Within DFT-PBEsol, AgCd2GaTe4 (silver cadmium gallium telluride) in I-42m, No. 121 is found to have a volume of the conventional unit cell of 511.2 Å³ and a number of atoms in the cell of 16. Within DFT (LDA), Cd3MgSeTeS2 in Amm2, No. 38 is found to have a unit cell volume (16 atoms) of 421.3 Å³. Ru3PdAl4 intermetallic in Pmmm, No. 47 was studied in PET-MAD-S 1.6 (machine-learned potential), where its unit cell volume (8 atoms) equals 107.3 Å³ and its volume per atom equals 13.41 Å³. Within DFT-PBEsol, LaAgCuIn3 intermetallic in P-6m2, No. 187 is found to have a unit cell volume (6 atoms) of 131.9 Å³. Ag2LaPS4 in C2/m was studied in PET-OMAD-S (machine-learned potential), where its unit-cell volume equals 306.7 Å³, its number of formula units Z equals 2 and its volume per atom equals 19.17 Å³. ScNbS4 (scandium niobium sulfide) in P2/m, No. 10 was studied in PBE+D3(BJ), where its volume of the conventional unit cell equals 118.9 Å³ and its number of atoms in the cell equals 6. Within HSEsol, YAgSe2 (yttrium silver selenide) in I41md, No. 109 is found to have a volume of the conventional unit cell of 382.9 Å³ and a number of atoms in the cell of 16. Within optB88-vdW, BaAgGe3 (barium silver germanide) in Fmm2, No. 42 is found to have a unit-cell volume (20 atoms) of 495.0 Å³. Within DFT-r2SCAN, δ-SnAu in P63/mmc, No. 194 is found to have a unit cell volume (4 atoms) of 91.99 Å³. Within revPBE+D3, rhombohedral CrBr3 (remark: D3 may have made this false) is found to have a unit cell volume (hexagonal axes) of 608.6 Å³ and a number of formula units Z of 6. Within DFT-r2SCAN, ZrAs (zirconium arsenide) in I41md, No. 109 is found to have a cell volume (Z = 4) of 164.6 Å³. Ga2In2S2TeSe in P3, No. 143 was studied in PBE+D3(BJ), where its cell volume V (24 atoms) equals 641.1 Å³.